Simulation summary

[PBEsol+DMFT] wolframite-type NiMoO4 [P2/c], iron substituting for nickel, 1-in-4 replacement (remark: not the ground state): max. long-lived d moment (PM state) = 3.717 Bohr magnetons, maximum equal-time d-shell moment = 3.761 Bohr magnetons
[PBEsol+DMFT] VCrPt4 [Pmmm], +3% uniaxial strain along [010], other dimensions held: max. long-lived d moment (PM state) = 3.202 Bohr magnetons, maximum equal-time d-shell moment = 3.547 Bohr magnetons
[PBEsol+DMFT] Ni3CuSn2 [P6/mmm]: max. long-lived d moment (PM state) = 0.077 Bohr magnetons, maximum equal-time d-shell moment = 0.962 Bohr magnetons, mass enhancement factor = 1.327
[PBEsol+DMFT] Hf2TiN [P6_3/mmc]: max. long-lived d moment (PM state) = 0.200 Bohr magnetons, maximum equal-time d-shell moment = 1.646 Bohr magnetons, mass enhancement factor = 1.140
[PBEsol+DMFT] Ti4NbV3Si4 [I-42m]: max. long-lived d moment (PM state) = 0.191 Bohr magnetons, maximum equal-time d-shell moment = 1.836 Bohr magnetons, mass enhancement factor = 1.227
[PBEsol+DMFT] Fe3CoPt2 [C2/m]: max. long-lived d moment (PM state) = 2.324 Bohr magnetons, maximum equal-time d-shell moment = 2.657 Bohr magnetons
[PBEsol+DMFT] FeB [Cmcm], beryllium substituting for iron, 1-in-12 replacement: max. long-lived d moment (PM state) = 0.942 Bohr magnetons, maximum equal-time d-shell moment = 1.906 Bohr magnetons
[PBEsol+DMFT] CuAu-I-type MnPd, [110] axis strained uniaxially by -0.75%: max. long-lived d moment (PM state) = 3.978 Bohr magnetons, maximum equal-time d-shell moment = 4.056 Bohr magnetons